Calculations on Be on Ga's site next to a vacancy of Ga in wurtzite GaN in P63mc with r2SCAN meta-GGA (remark: Be_Ga–v_Ga(0) can rearrange into a lower defect; Be_Ga–v_Ga can rearrange into a lower defect) yield a binding energy (positive if they attract) (Be_Ga(-1) + v_Ga(+1) → Be_Ga–v_Ga(0)) of 0.56 eV.

Calculations on a B-on-Al substitution adjacent to a Ga-on-Al substitution in wurtzite aluminium nitride with HSE06 hybrid DFT yield a binding energy (positive if they attract) (Fermi level at the valence band's top) of 0.06 eV, a binding energy (positive if they attract) (Fermi level at mid-gap) of 0.07 eV, a binding energy (positive if they attract) (Fermi level at the conduction band's bottom) of 0.07 eV and a binding energy (positive if they attract) (between neutral defects) of 0.07 eV.